Cu2GaAlO4 (P-3m1) by r²SCAN => square root of the per-axis mean-square displacement (MSD) of Cu at 298 K 0.092 Å, square root of the per-axis mean-square displacement (MSD) of Ga at 298 K 0.061 Å, square root of the per-axis mean-square displacement (MSD) of Al at 298 K 0.061 Å, square root of the per-axis mean-square displacement (MSD) of O at 298 K 0.065 Å
V8C7 (P4332) by r²SCAN => square root of the per-axis mean-square displacement (MSD) of V at 298 K 0.050 Å, square root of the per-axis mean-square displacement (MSD) of C at 298 K 0.056 Å